Ag6CaGa2 in #123 by WC => cell volume (Z = 1) 167.8 Å³
AsPt in #194 by r2SCAN => cell volume (4 atoms) 71.12 Å³, volume per atom 17.78 Å³
silicon carbide in #91 by GFN1-xTB (tight binding) => cell volume (8 atoms) 92.57 Å³
CdIn2Mg2Zn in #115 by HSE06 => cell volume 143.0 Å³, number of atoms in the cell 6
h-lutetium manganite in #185 by PBE+D3 => cell volume (Z = 6) 357.3 Å³
AsW in #129 by PBE => cell volume (Z = 2) 63.88 Å³
BaCaNb2O6 in #123 by SevenNet-l3i5 (machine-learned potential) => cell volume 138.2 Å³, number of formula units Z 1
Rb2PdO2 in Cmc21 by PBEsol => cell volume (20 atoms) 359.0 Å³
BiSiTe3 in #162 by MACE-MPA-0+D3(BJ) (machine-learned potential) => cell volume (Z = 2) 318.6 Å³, volume per atom 31.86 Å³
LaMgNiSi2 in #119 by HSE06 => cell volume 183.1 Å³, number of atoms in the cell 10
Mg2La2N2SO in Pm by r2SCAN => cell volume (Z = 1) 149.0 Å³
D022 tantalum trialuminide in #139 by LDA => cell volume 121.1 Å³, number of formula units Z 2, volume per atom 15.14 Å³
Bi2PbTe7 in #164 by r2SCAN+rVV10 => cell volume (Z = 1) 346.2 Å³
Cd2Cl3Cs2I3 in #115 by PBE => cell volume 374.2 Å³, number of formula units Z 1
kagome Fe3Sn2 in R-3m by BLYP => cell volume (hexagonal axes) 521.4 Å³, number of formula units Z 6, volume per atom 17.38 Å³
GeIn2S5 in #1 by HSE06 => cell volume (Z = 1) 231.0 Å³, volume per atom 28.88 Å³